Pd5Au2Ga [I4/mmm] by DFT-r2SCAN → saturation magnetisation μ_0M_s 0.036 T, spin polarization at EF -36 %